DFT (r2SCAN) predicts that AgRh4Sc5 (P4/mmm) has a √⟨v_F²⟩ of 5.51 10⁵ m/s, an ωp,a of 4.09 eV, a plasma frequency for light polarized along b of 4.09 eV and a c-axis plasma energy ħω_p of 4.32 eV.

r²SCAN+rVV10 with HSE06 band edges predicts that Bi-site Sn (Sn_Bi) in InBiTe2 (R3m) (in the growth that favours it most) (remark: The perfect crystal gains by a distortion that a defect or a carrier set off in another calculation, so it is probably unstable at 0 K, and these numbers are for the undistorted form) has an E_form (EF at midgap) of -0.10 eV.